Computed values

ZrBr in R-3m | HSE06 + SOC | undoped Seebeck coefficient with scattering by density of states (300 K) 284 μV/K | undoped Seebeck coefficient with scattering by density of states (600 K) 182 μV/K | undoped Seebeck coefficient with scattering by density of states (900 K) 144 μV/K
LiAg3O2 in Ibam | HSE06 + SOC | undoped Seebeck coefficient with scattering by density of states (900 K) -401 μV/K
MoN2 in P63/mmc | HSE06 + SOC | undoped Seebeck coefficient with scattering by density of states (900 K) 729 μV/K
Nb2C in Pnma | r2SCAN + SOC (remark: The undoped crystal's own electrons and holes change the coefficient by 10 μV/K or more up to 10²¹ per cm³ at 300 K, up to 10²¹ at 600 K and up to 10²¹ at 900 K, and the second set's often at heavier doping and lower temperature too. Those values, of which some even have their sign reversed, hang on the overlap, and on giving electrons and holes the same relaxation time. r2SCAN can close a real gap) | undoped Seebeck coefficient with scattering by density of states (300 K) -31 μV/K | undoped Seebeck coefficient with scattering by density of states (600 K) -53 μV/K | undoped Seebeck coefficient with scattering by density of states (900 K) -59 μV/K
Ag2Cr2O7 in P-1 | r2SCAN + SOC (remark: The undoped crystal's own electrons and holes change the coefficient by 10 μV/K or more up to 10¹⁸ per cm³ at 900 K, and the second set's often at heavier doping and lower temperature too. Those values hang on the gap, and on giving electrons and holes the same relaxation time. r2SCAN usually makes a gap too narrow. HSE06 gives these bands a gap of 2.42 eV) | undoped Seebeck coefficient with scattering by density of states (900 K) 223 μV/K
Hf2RuPdSb2 in I-42d | HSE06 + SOC | undoped Seebeck coefficient with scattering by density of states (600 K) -42 μV/K | undoped Seebeck coefficient with scattering by density of states (900 K) -57 μV/K
cubic Mg2Sn | HSE06 + SOC | undoped Seebeck coefficient with scattering by density of states (300 K) -22 μV/K | undoped Seebeck coefficient with scattering by density of states (600 K) -21 μV/K | undoped Seebeck coefficient with scattering by density of states (900 K) -20 μV/K
Cu2ZnSnTe3Se in Cm | r2SCAN + SOC (remark: The undoped crystal's own electrons and holes change the coefficient by 10 μV/K or more up to 10²⁰ per cm³ at 300 K, up to 10²⁰ at 600 K and up to 10²⁰ at 900 K, and the second set's often at heavier doping and lower temperature too. Those values, of which some even have their sign reversed, hang on the overlap, and on giving electrons and holes the same relaxation time. r2SCAN can close a real gap. HSE06 gives these bands a gap of 0.27 eV) | undoped Seebeck coefficient with scattering by density of states (300 K) -64 μV/K | undoped Seebeck coefficient with scattering by density of states (600 K) -58 μV/K | undoped Seebeck coefficient with scattering by density of states (900 K) -49 μV/K
WMo3Te2Se6 in P3m1 | HSE06 + SOC | undoped Seebeck coefficient with scattering by density of states (600 K) -391 μV/K | undoped Seebeck coefficient with scattering by density of states (900 K) -250 μV/K
Ca5P3F in P63/mcm | r2SCAN + SOC | undoped Seebeck coefficient with scattering by density of states (600 K) 814 μV/K | undoped Seebeck coefficient with scattering by density of states (900 K) 535 μV/K
BaAgAuSiTe4 in C2 | HSE06 + SOC | undoped Seebeck coefficient with scattering by density of states (300 K) 217 μV/K | undoped Seebeck coefficient with scattering by density of states (600 K) 110 μV/K | undoped Seebeck coefficient with scattering by density of states (900 K) 79 μV/K
CsCuZrSe3 in Cmcm | r2SCAN + SOC (remark: The undoped crystal's own electrons and holes change the coefficient by 10 μV/K or more up to 10¹⁹ per cm³ at 600 K and up to 10¹⁹ at 900 K, and the second set's often at heavier doping and lower temperature too. Those values hang on the gap, and on giving electrons and holes the same relaxation time. r2SCAN usually makes a gap too narrow. HSE06 gives these bands a gap of 0.95 eV) | undoped Seebeck coefficient with scattering by density of states (300 K) 662 μV/K | undoped Seebeck coefficient with scattering by density of states (600 K) 332 μV/K | undoped Seebeck coefficient with scattering by density of states (900 K) 205 μV/K